First-principles data

According to r2SCAN, Ga5Ni2Zr4 (space group P2/m) has a ħω_p of 3.43 eV, an RMS Fermi velocity of 4.02 ×10⁵ m/s, an interconnect figure of merit ρλ of 18.2 ×10⁻¹⁶ Ω m², a min. plasma freq. of 2.61 eV, a maximum plasma energy ħω_p of 4.26 eV and a resistivity–mean free path product along the best axis of 12.5 ×10⁻¹⁶ Ω m².